Simulation summary

* Ni2 Y1 Zn9 in I4_1/amd: r2SCAN density of states at the Fermi level 0.56 per eV per atom
* Ag1 Au1 Mg1 in Imm2: r2SCAN density of states at the Fermi level 0.29 per eV per atom
* ScAuSi in Pnma: r2SCAN density of states at the Fermi level 0.18 per eV per atom
* Co5 Ni1 Te12 in C2/m: r2SCAN+rVV10 density of states at the Fermi level 0.40 per eV per atom
* Cr2 Mn1 Zn1 in P4mm: r2SCAN density of states at the Fermi level 0.59 per eV per atom
* Bi1 F6 Zn1 in R-3: r2SCAN density of states at the Fermi level 0.27 per eV per atom
* Pd1 Pt5 Zr2 in Pbam: r2SCAN density of states at the Fermi level 0.13 per eV per atom
* Pt5 V4 Zn1 in P4/mmm: r2SCAN density of states at the Fermi level 0.64 per eV per atom
* Ga2 Mg8 Pt1 in C2/m: r2SCAN density of states at the Fermi level 0.27 per eV per atom
* Fe12 Mg2 P7 in Pm: r2SCAN density of states at the Fermi level 0.40 per eV per atom
* Al1 Cu3 Ge4 Sr2 in P-4m2: r2SCAN density of states at the Fermi level 0.30 per eV per atom
* Al1 Pt2 Sr2 Zn1 in Ibam: r2SCAN density of states at the Fermi level 0.44 per eV per atom
* ScPt4Zn3 in I4/mmm: r2SCAN density of states at the Fermi level 0.24 per eV per atom
* Cu2AlTeSe2 in Cmc21: r2SCAN density of states at the Fermi level 0.52 per eV per atom
* Ir1 Ni1 Zn1 in I4mm: r2SCAN density of states at the Fermi level 0.69 per eV per atom
* Mg3 Pd1 Zn1 in C2/m: r2SCAN density of states at the Fermi level 0.27 per eV per atom
* Au1 Ga5 Rh6 in Cmmm: r2SCAN density of states at the Fermi level 0.22 per eV per atom
* Bi2 Ge2 Mg5 in Cmce: r2SCAN density of states at the Fermi level 0.24 per eV per atom
* Bi3 Cr1 Pd12 in P4/mmm: r2SCAN density of states at the Fermi level 0.36 per eV per atom
* Sr2Ni16Al in R3m: r2SCAN density of states at the Fermi level 0.99 per eV per atom
* Hf2TiPt in P4/mmm: r2SCAN density of states at the Fermi level 0.57 per eV per atom
* Fe4 In1 Ti5 in P4/mmm: r2SCAN density of states at the Fermi level 0.71 per eV per atom
* Ir1 Ni1 Sc2 in Fm-3m: r2SCAN density of states at the Fermi level 0.54 per eV per atom
* Co2Zn2B in P4/mbm: r2SCAN density of states at the Fermi level 0.11 per eV per atom
* Mg3 Rh1 Sc4 in P4/mmm: r2SCAN density of states at the Fermi level 0.79 per eV per atom
* Ge1 Mn2 Ni3 in R-3m: r2SCAN density of states at the Fermi level 0.62 per eV per atom
* O3 Si1 Yb1 in Pm-3m: r2SCAN density of states at the Fermi level 0.21 per eV per atom
* Hf1 N1 Ti1 in Pmn2_1: r2SCAN density of states at the Fermi level 0.44 per eV per atom
* Ba2MgAu4Al3 in P-4m2: r2SCAN density of states at the Fermi level 0.70 per eV per atom
* Nb4 Ru1 Ta3 in P4/mmm: r2SCAN density of states at the Fermi level 0.92 per eV per atom
* AsSe in Pmma: r2SCAN+rVV10 density of states at the Fermi level 0.10 per eV per atom
* Ir1 Zr3 in I-42m: r2SCAN density of states at the Fermi level 1.00 per eV per atom